{"compound": "tetragonal CoFeCaAs2", "space_group": "#119", "method": "PET-OMat-S (machine-learned potential)", "unit cell volume [Å³]": 167.1, "number of atoms in the cell": 10}
{"compound": "hexagonal ZrSe2", "space_group": "#186", "method": "LDA", "unit cell volume (6 atoms) [Å³]": 146.0, "volume per atom [Å³]": 24.33}
{"compound": "trigonal ReMoWB6", "space_group": "#156", "method": "r²SCAN", "unit cell volume [Å³]": 82.17, "number of formula units Z": 1}
{"compound": "monoclinic Sr2ZnNBi", "space_group": "#11", "method": "r²SCAN", "unit cell volume (Z = 2) [Å³]": 258.8}
{"compound": "RhAl2", "space_group": "Fm-3m", "method": "PBEsol", "unit cell volume [Å³]": 197.0, "number of formula units Z": 4}
{"compound": "monoclinic Tl2TeI6", "space_group": "#14", "method": "r²SCAN", "unit cell volume (18 atoms) [Å³]": 763.2}
{"compound": "monoclinic TiTl4O4", "space_group": "#12", "method": "r²SCAN", "unit cell volume [Å³]": 788.4, "number of formula units Z": 4}
{"compound": "GePbCSn", "space_group": "R3m", "method": "PBE", "unit cell volume (hexagonal axes, Z = 3) [Å³]": 281.1}
{"compound": "monoclinic Cd4S2SeTe", "space_group": "#8", "method": "MS2", "unit cell volume [Å³]": 453.4, "number of formula units Z": 2}
{"compound": "YbBO3", "space_group": "R-3c", "method": "r²SCAN", "unit cell volume (hexagonal axes, 30 atoms) [Å³]": 335.2}
{"compound": "rhombohedral NbHfSe4", "space_group": "#160", "method": "r2SCAN+rVV10", "unit cell volume (hexagonal axes, 18 atoms) [Å³]": 427.9}
{"compound": "monoclinic Bi3AlIn2", "space_group": "#8", "method": "r²SCAN", "unit cell volume [Å³]": 345.9, "number of formula units Z": 2, "volume per atom [Å³]": 28.82}
{"compound": "PaMnSi2", "space_group": "Pnma", "method": "r2SCAN+rVV10", "unit cell volume (Z = 4) [Å³]": 267.7, "volume per atom [Å³]": 16.73}
{"compound": "Zr2PdLi3Al2", "space_group": "P3m1", "method": "SOGGA", "unit cell volume [Å³]": 131.1, "number of formula units Z": 1, "volume per atom [Å³]": 16.39}
{"compound": "monoclinic SnSrAg2S4", "space_group": "#12", "method": "r²SCAN", "unit cell volume (16 atoms) [Å³]": 346.4}
{"compound": "Zn2AsBr", "space_group": "P3m1", "method": "optB88-vdW", "unit cell volume [Å³]": 106.5, "number of formula units Z": 1}
{"compound": "trigonal AlGa2As3", "space_group": "#156", "method": "GFN1-xTB (tight binding)", "unit cell volume (Z = 1) [Å³]": 139.3}
{"compound": "rock-salt NaCl", "method": "PBEsol", "unit cell volume [Å³]": 175.9, "number of formula units Z": 4}
{"compound": "monoclinic C3N3Cl3", "space_group": "#15", "method": "r2SCAN+rVV10", "unit cell volume (36 atoms) [Å³]": 597.6, "volume per atom [Å³]": 16.60}
{"compound": "CaLaCoCu", "space_group": "Amm2", "method": "PBEsol", "unit cell volume [Å³]": 173.1, "number of atoms in the cell": 8}
{"compound": "monoclinic W2HfO8", "space_group": "#15", "method": "r2SCAN+U", "unit cell volume (44 atoms) [Å³]": 575.5}
{"compound": "ZrSc2Ti3Sn3", "space_group": "Amm2", "method": "optB88-vdW", "unit cell volume (Z = 2) [Å³]": 387.5}
{"compound": "orthorhombic GaIn2Ir3Hf3Mg3", "space_group": "#44", "method": "PBEsol", "unit cell volume [Å³]": 406.9, "number of atoms in the cell": 24}
{"compound": "orthorhombic AlY2Si2", "space_group": "#71", "method": "HSE06", "unit cell volume [Å³]": 202.4, "number of atoms in the cell": 10}
{"compound": "Ga3PAs2", "space_group": "P3m1", "method": "PBE", "unit cell volume [Å³]": 136.4, "number of atoms in the cell": 6}
{"compound": "orthorhombic NbAg3Cl8", "space_group": "#21", "method": "r2SCAN+rVV10", "unit cell volume [Å³]": 609.8, "number of formula units Z": 2}
{"compound": "tetragonal Zn2SSe", "space_group": "#115", "method": "PET-OMat-S+D3(BJ) (machine-learned potential)", "unit cell volume [Å³]": 84.06, "number of formula units Z": 1, "volume per atom [Å³]": 21.02}
{"compound": "monoclinic CoY3C4", "space_group": "#12", "method": "r2SCAN+rVV10", "unit cell volume [Å³]": 229.0, "number of formula units Z": 2}
{"compound": "tetragonal HfGeTe", "space_group": "#129", "method": "MS-PBEl", "unit cell volume [Å³]": 125.4, "number of formula units Z": 2}
{"compound": "Pd2Ni3", "space_group": "C2/m", "method": "PBE", "unit cell volume (10 atoms) [Å³]": 128.0}
{"compound": "monoclinic Ga2Te3", "space_group": "#9", "method": "HSE06", "unit cell volume [Å³]": 643.4, "number of formula units Z": 4, "volume per atom [Å³]": 32.17}
{"compound": "γ-MoC", "method": "r²SCAN", "unit cell volume [Å³]": 20.68, "number of atoms in the cell": 2}